DFT results

When Cu3 N3 Sc2 Ti4 [C2/c] is calculated with r2SCAN, the plasma frequency is 2.73 eV, the rms Fermi velocity is 2.36 ×10⁵ m/s, the resistivity times mean free path is 17.2 ×10⁻¹⁶ Ω m², the lowest plasma frequency is 1.96 eV, the highest plasma frequency is 3.10 eV and the resistivity times mean free path along best axis is 13.6 ×10⁻¹⁶ Ω m².
We ran r2SCAN on Ga1 Ir5 Zr2 [Pbam] and found that its plasma frequency is 2.65 eV, its rms Fermi velocity is 2.73 ×10⁵ m/s, its resistivity times mean free path is 24.2 ×10⁻¹⁶ Ω m², its lowest plasma frequency is 2.42 eV, its highest plasma frequency is 2.82 eV and its resistivity times mean free path along best axis is 19.7 ×10⁻¹⁶ Ω m².
When SrMgAg4Al2 [R-3m] is calculated with r2SCAN, the plasma frequency is 6.07 eV, the rms Fermi velocity is 9.07 ×10⁵ m/s, the resistivity times mean free path is 12.7 ×10⁻¹⁶ Ω m², the lowest plasma frequency is 4.62 eV, the highest plasma frequency is 6.67 eV and the resistivity times mean free path along best axis is 10.8 ×10⁻¹⁶ Ω m².
When Ni2 Ru1 Y3 [P4/mmm] is calculated with r2SCAN, the plasma frequency is 4.38 eV, the rms Fermi velocity is 5.26 ×10⁵ m/s, the resistivity times mean free path is 14.4 ×10⁻¹⁶ Ω m², the lowest plasma frequency is 3.78 eV, the highest plasma frequency is 5.39 eV and the resistivity times mean free path along best axis is 10.3 ×10⁻¹⁶ Ω m².
We ran r2SCAN on C4 Hf3 Ta1 [R-3m] and found that its plasma frequency is 4.90 eV, its rms Fermi velocity is 7.48 ×10⁵ m/s, its resistivity times mean free path is 15.6 ×10⁻¹⁶ Ω m², its lowest plasma frequency is 4.60 eV, its highest plasma frequency is 5.04 eV and its resistivity times mean free path along best axis is 14.6 ×10⁻¹⁶ Ω m².
We ran r2SCAN on Ti3Co4In [R-3m] and found that its plasma frequency is 2.33 eV, its rms Fermi velocity is 3.13 ×10⁵ m/s, its resistivity times mean free path is 30.1 ×10⁻¹⁶ Ω m², its lowest plasma frequency is 2.26 eV, its highest plasma frequency is 2.46 eV and its resistivity times mean free path along best axis is 27.0 ×10⁻¹⁶ Ω m².
When Ba2MgAu [P4/mmm] is calculated with r2SCAN, the plasma frequency is 4.14 eV, the rms Fermi velocity is 4.67 ×10⁵ m/s, the resistivity times mean free path is 14.3 ×10⁻¹⁶ Ω m², the lowest plasma frequency is 4.06 eV, the highest plasma frequency is 4.17 eV and the resistivity times mean free path along best axis is 13.9 ×10⁻¹⁶ Ω m².
When CaY2S3 [Immm] is calculated with r2SCAN, the plasma frequency is 5.08 eV, the rms Fermi velocity is 7.88 ×10⁵ m/s, the resistivity times mean free path is 15.6 ×10⁻¹⁶ Ω m², the lowest plasma frequency is 4.23 eV, the highest plasma frequency is 5.55 eV and the resistivity times mean free path along best axis is 13.8 ×10⁻¹⁶ Ω m².
When In1 Mn8 Ta3 [P3m1] is calculated with r2SCAN, the plasma frequency is 1.05 eV, the rms Fermi velocity is 0.97 ×10⁵ m/s, the resistivity times mean free path is 48.1 ×10⁻¹⁶ Ω m², the lowest plasma frequency is 1.00 eV, the highest plasma frequency is 1.14 eV and the resistivity times mean free path along best axis is 43.9 ×10⁻¹⁶ Ω m².
We ran r2SCAN on ordered LiAgAuIn0.5Al0.5 [P-4m2] and found that its plasma frequency is 7.59 eV, its rms Fermi velocity is 12.0 ×10⁵ m/s, its resistivity times mean free path is 10.5 ×10⁻¹⁶ Ω m², its lowest plasma frequency is 7.38 eV, its highest plasma frequency is 7.70 eV and its resistivity times mean free path along best axis is 10.1 ×10⁻¹⁶ Ω m².
We ran r2SCAN on P1 Pd1 Sm1 [P63/mmc] and found that its plasma frequency is 2.81 eV, its rms Fermi velocity is 4.43 ×10⁵ m/s, its resistivity times mean free path is 32.6 ×10⁻¹⁶ Ω m², its lowest plasma frequency is 1.70 eV, its highest plasma frequency is 3.22 eV and its resistivity times mean free path along best axis is 26.2 ×10⁻¹⁶ Ω m².
We ran r2SCAN on AgZn4Ga5 [C2/m] and found that its plasma frequency is 7.34 eV, its rms Fermi velocity is 10.8 ×10⁵ m/s, its resistivity times mean free path is 10.7 ×10⁻¹⁶ Ω m², its lowest plasma frequency is 6.26 eV, its highest plasma frequency is 8.93 eV and its resistivity times mean free path along best axis is 7.80 ×10⁻¹⁶ Ω m².